{"formula": "Ag2OsSc8", "sg": "C2/m", "xc": "r²SCAN", "opaque-surface solar absorptance α_sol [%]": 48, "luminous transmittance of a 10 nm thick film [%]": 27, "energy width ΔE of the hyperbolic window [eV]": 0.00, "average interband ε₂ between 800 and 2500 nm": 34}
{"formula": "BiMg2CaN", "sg": "P4/mmm", "xc": "r²SCAN", "opaque-surface solar absorptance α_sol [%]": 64, "luminous transmittance of a 10 nm thick film [%]": 42, "energy width ΔE of the hyperbolic window [eV]": 0.00, "average interband ε₂ between 800 and 2500 nm": 5.5}
{"formula": "BiAgBa", "sg": "P63/mmc", "xc": "r2SCAN+rVV10", "opaque-surface solar absorptance α_sol [%]": 56, "luminous transmittance of a 10 nm thick film [%]": 20, "energy width ΔE of the hyperbolic window [eV]": 0.00, "average interband ε₂ between 800 and 2500 nm": 6.0}
{"formula": "Sn3Se2S", "sg": "P-3m1", "xc": "r2SCAN+rVV10", "opaque-surface solar absorptance α_sol [%]": 43, "luminous transmittance of a 10 nm thick film [%]": 11, "energy width ΔE of the hyperbolic window [eV]": 0.00, "average interband ε₂ between 800 and 2500 nm": 20}
{"formula": "Sr3Al2Ge3", "sg": "Cmcm", "xc": "r²SCAN", "opaque-surface solar absorptance α_sol [%]": 54, "luminous transmittance of a 10 nm thick film [%]": 24, "energy width ΔE of the hyperbolic window [eV]": 0.00, "average interband ε₂ between 800 and 2500 nm": 15}